First-principles data

formula; space group; functional; result
MoMn2Ba3O9; P-3m1; r²SCAN+U; "average QTAIM charge of Ba 1.59 e; average QTAIM charge of Mn 1.79 e; average QTAIM charge of Mo 2.85 e; average QTAIM charge of O -1.24 e"
ScMgRhAu; F-43m; r2SCAN; "average QTAIM charge of Sc 1.64 e; average QTAIM charge of Mg 1.59 e; average QTAIM charge of Rh -1.50 e; average QTAIM charge of Au -1.72 e"
TiCuLaBaO6; Pmma; r2SCAN; "average QTAIM charge of Ba 1.57 e; average QTAIM charge of La 2.19 e; average QTAIM charge of Cu 1.42 e; average QTAIM charge of Ti 2.32 e; average QTAIM charge of O -1.25 e"
ScMo3B4; Amm2; r2SCAN; "average QTAIM charge of Sc 1.48 e; average QTAIM charge of Mo 0.63 e; average QTAIM charge of B -0.84 e"
W4NbSi10; I4/mmm; r2SCAN; "average QTAIM charge of Nb 0.85 e; average QTAIM charge of W 0.12 e; average QTAIM charge of Si -0.13 e"
Ga2Ti6N; P4/mmm; r2SCAN; "average QTAIM charge of Ti 0.89 e; average QTAIM charge of Ga -1.66 e; average QTAIM charge of N -2.03 e"
Sn3BaGe; Cm; r2SCAN; "average QTAIM charge of Ba 1.29 e; average QTAIM charge of Sn -0.26 e; average QTAIM charge of Ge -0.52 e"
Ag13Sb2; P-1; r2SCAN; "average QTAIM charge of Ag 0.00 e; average QTAIM charge of Sb 0.00 e"
La2CF; R-3m; r2SCAN; "average QTAIM charge of La 1.49 e; average QTAIM charge of C -2.07 e; average QTAIM charge of F -0.91 e"
InAg7F12; R-3; r2SCAN; "average QTAIM charge of Ag 0.92 e; average QTAIM charge of In 2.17 e; average QTAIM charge of F -0.72 e"
CaZrPt2Ga2; P-3m1; r2SCAN; "average QTAIM charge of Ca 1.44 e; average QTAIM charge of Zr 1.76 e; average QTAIM charge of Pt -1.67 e; average QTAIM charge of Ga 0.07 e"
In3Ag2Ba3; Cmcm; r2SCAN; "average QTAIM charge of Ba 1.14 e; average QTAIM charge of Ag -0.78 e; average QTAIM charge of In -0.62 e"